Simulation summary

Crystal, Space group, Case, Theory, Remark, Result
ordered BaSe0.75S0.25, "Pmmm, orthorhombic", -, r²SCAN+rVV10 and r²SCAN, -, hole–LO-phonon Fröhlich coupling αh 2.81; hole polaron binding energy 70 meV; effective mass of the hole polaron 1.4 m_e; average LO phonon energy 24 meV
ordered ZnSn0.5Si0.5As2, "I-4, tetragonal", -, DFT (r2SCAN), -, highest polar LO phonon frequency 384 cm⁻¹
PdPtCo6, "P4/mmm, tetragonal", uniaxially strained by +2.4% along [110], EAM (force field), -, uniaxial stress (tension positive) 3.329 GPa
AlMg2AgTe4, "I-42m, tetragonal", "bands: r2scan, direction: fastest, kelvin: 300, field: 20, length: 50", Monte Carlo on r²SCAN's valleys, -, average electron velocity over the first 50 nm at 20 kV/cm 0.85 10⁷ cm/s; Monte Carlo electron mobility along the field 680 cm² V⁻¹ s⁻¹
Zr5Ga2Sb, I4/mcm, -, DFT (r2SCAN), -, shear modulus of elasticity 64.6 GPa; E 164 GPa; Poisson's ratio σ 0.27; calculated density 7.14 g/cm^3; modulus of hydrostatic compression 118 GPa; elastic anisotropy (universal index) 0.06
Ti3W3B4, Amm2, -, DFT (r2SCAN), -, calculated band gap in the presence of spin-orbit coupling 0.00 eV
RhPb, P6/mmm, "(10-10) surface, ending in half a plane of RhPb over Pb", DFT (r2SCAN), -, azimuthally averaged tensile surface stress 1.3 N/m
Fe2NiPdN, P4/mmm, "(110) surface, ending in half a plane of Fe over NiPdN", DFT (r2SCAN), -, vacuum work function 4.37 eV
InBa3Se4Br, "I4/mcm, tetragonal", barium on the indium site (Ba_In), r²SCAN+rVV10 with HSE06 band edges, -, ZPL of the conduction-band-to-defect transition (initial charge state 0) 2.10 eV; relaxation energy for electron capture in charge state 0 0.87 eV; average vibrational quantum for electron capture by a centre of charge 0 14 meV; classical electron capture barrier for charge state 0 0.44 eV; luminescence band maximum for radiative capture of an electron by the defect with charge 0 1.23 eV; emission FWHM at 300 K for electron capture in charge state 0 0.50 eV
PtCaSr3, "Cm, monoclinic", -, DFT (r2SCAN), -, B0 18 GPa
Pt2MnTi, "P4/mmm, tetragonal", -, DFT (r2SCAN), -, m(Ti) -0.79 μ_B; m(Mn) 3.65 μ_B; m(Pt) 0.13 μ_B
ordered Zn0.5Cd0.5P4, "P-1, triclinic", lattice fixed to that of ZnCdAs8, hybrid DFT (HSE06), -, calculated E_gap 1.27 eV
Al2PbCl8, "C2/c, monoclinic", -, r²SCAN+rVV10, -, principal component of the electric field gradient at the lead site -9.21 ×10²¹ V/m²; asymmetry parameter η of the Pb EFG tensor 0.93; principal component of the electric field gradient at the aluminum site -1.88 ×10²¹ V/m²; asymmetry parameter η of the Al EFG tensor 0.53; Al NQCC (absolute value) 6.65 MHz; highest ν_NQR(Al) 1.90 MHz
Sr3SiO5, "P4/ncc, tetragonal", -, DD-r²SCANH with spin-orbit coupling, -, calculated E_gap 7.21 eV
Dy2GeI2, "P-3m1, trigonal", -, hybrid DFT (HSE06), 4f levels left out, calculated E_gap 0.44 eV
Al3Hf2Ge3, "P-4m2, tetragonal", -, DFT (r2SCAN), -, shear modulus of elasticity 38.3 GPa; E 103 GPa; Poisson's ratio σ 0.35; calculated density 8.00 g/cm^3; modulus of hydrostatic compression 111 GPa; elastic anisotropy (universal index) 4.3